DFT results

monoclinic Ba2SiTe4 (P21/m) by PBEsol (remark: doubtful) -> mean electronic relative permittivity 7.803, long-wavelength refractive index (mean over directions) 2.793
Zr2VPd (P4/mmm) by r2SCAN -> absorption of a small sphere in water (400 to 700 nm) 14 μm²/μm³, absorption of a small sphere in water (700 to 1350 nm) 4.5 μm²/μm³
Ni5Ga3/InP(001) metal-semiconductor junction by r²SCAN with HSE06 band edges (remark: this method failed its lab check) -> electron barrier 0.43 eV, hole barrier 0.91 eV
tetragonal YNiIrSi2 (I-4m2) by r2SCAN -> elastic constant (C11) 264 GPa, elastic constant (C12) 90.4 GPa, elastic constant (C13) 117 GPa, elastic constant (C33) 278 GPa, elastic constant (C44) 102 GPa, elastic constant (C66) 76.1 GPa
(0001) hexagonal Lu5Si3N surface (P63/mcm) by r2SCAN -> surface energy 1.5 J/m2
monoclinic Cd2Ge2As3P (C2) by HSE06 -> calculated band gap 0.8 eV
monoclinic cobalt(II) sulfide (C2/m) by r²SCAN+rVV10 -> resistivity times mean free path along worst axis 688 ×10⁻¹⁶ Ω m²
orthorhombic dititanium carbide (Pbcn) by r2SCAN -> interband ε2 (3 eV) 12, interband ε2 (5 eV) 8.5
(11-20) hexagonal LiBeAs surface (P63mc), film thickness 3.8 Å by PBEsol -> surface energy 0.8 J/m2
orthorhombic GdTiO3, neutral V_Gd defect, at the Gd-rich extreme by r²SCAN+U -> change of net moment -4 μB
cubic Mg2ZrIr (F-43m) by r2SCAN -> magnetisation 0.050 T, spin polarisation at Fermi level 2 %
P4mm BaTiO3(100) on Fdd2 Au2O3(110) by r²SCAN+rVV10 -> shortest distance across 2.04 Å, interface dipole -4.92 eV